Crystal & Symmetry & Case & Method & Remark & Result \\
\hline
h-gallium(II) telluride & - & electrons & r2SCAN+SOC & The undoped crystal's own electrons and holes change the coefficient by 10 μV/K or more up to 10¹⁸ per cm³ at 600 K and up to 10¹⁹ at 900 K, and the second set's often at heavier doping and lower temperature too. Those values hang on the gap, and on giving electrons and holes the same relaxation time. r2SCAN usually makes a gap too narrow. HSE06 gives these bands a gap of 0.78 eV & Seebeck coefficient at 300 K (doping 1e+18 per cm³) -428 μV/K; Seebeck coefficient at 300 K (doping 1e+19 per cm³) -236 μV/K; Seebeck coefficient at 300 K (doping 1e+20 per cm³) -83 μV/K \\
MgZnSnF6 & P312 & holes & HSE06+SOC & - & Seebeck coefficient at 300 K (doping 1e+18 per cm³) 575 μV/K; Seebeck coefficient at 300 K (doping 1e+19 per cm³) 378 μV/K; Seebeck coefficient at 300 K (doping 1e+20 per cm³) 191 μV/K; Seebeck coefficient at 300 K (doping 1e+21 per cm³) 63 μV/K \\
SrSb2F12 & P-1 & electrons & HSE06+SOC & - & Seebeck coefficient at 300 K (doping 1e+18 per cm³) -453 μV/K; Seebeck coefficient at 300 K (doping 1e+19 per cm³) -259 μV/K; Seebeck coefficient at 300 K (doping 1e+20 per cm³) -96 μV/K \\
yttrium disulfide & C2/m & electrons & r2SCAN+SOC & - & Seebeck coefficient at 300 K (doping 1e+18 per cm³) -425 μV/K; Seebeck coefficient at 300 K (doping 1e+19 per cm³) -233 μV/K; Seebeck coefficient at 300 K (doping 1e+20 per cm³) -83 μV/K; Seebeck coefficient at 300 K (doping 1e+21 per cm³) -52 μV/K \\
Sr2H3I & P-3m1 & holes & HSE06+SOC & - & Seebeck coefficient at 300 K (doping 1e+18 per cm³) 437 μV/K; Seebeck coefficient at 300 K (doping 1e+19 per cm³) 247 μV/K; Seebeck coefficient at 300 K (doping 1e+20 per cm³) 92 μV/K \\
Mg3Sn(CO3)4 & R32 & holes & r2SCAN+SOC & The holes are so heavy that they may hop rather than move in bands, which the calculation assumes & Seebeck coefficient at 300 K (doping 1e+18 per cm³) 754 μV/K; Seebeck coefficient at 300 K (doping 1e+19 per cm³) 555 μV/K; Seebeck coefficient at 300 K (doping 1e+20 per cm³) 358 μV/K; Seebeck coefficient at 300 K (doping 1e+21 per cm³) 164 μV/K \\
BaAg2GeSe2S2 & C2 & holes & r2SCAN+SOC & The undoped crystal's own electrons and holes change the coefficient by 10 μV/K or more up to 10¹⁸ per cm³ at 900 K, and the second set's often at heavier doping and lower temperature too. Those values hang on the gap, and on giving electrons and holes the same relaxation time. r2SCAN usually makes a gap too narrow. HSE06 gives these bands a gap of 1.29 eV & Seebeck coefficient at 300 K (doping 1e+18 per cm³) 389 μV/K; Seebeck coefficient at 300 K (doping 1e+19 per cm³) 200 μV/K; Seebeck coefficient at 300 K (doping 1e+20 per cm³) 63 μV/K \\
germanium diarsenide & Pbam & holes & r2SCAN+SOC & The undoped crystal's own electrons and holes change the coefficient by 10 μV/K or more up to 10¹⁸ per cm³ at 900 K, and the second set's often at heavier doping and lower temperature too. Those values hang on the gap, and on giving electrons and holes the same relaxation time. r2SCAN usually makes a gap too narrow. HSE06 gives these bands a gap of 1.24 eV & Seebeck coefficient at 300 K (doping 1e+18 per cm³) 499 μV/K; Seebeck coefficient at 300 K (doping 1e+19 per cm³) 309 μV/K; Seebeck coefficient at 300 K (doping 1e+20 per cm³) 155 μV/K; Seebeck coefficient at 300 K (doping 1e+21 per cm³) 26 μV/K \\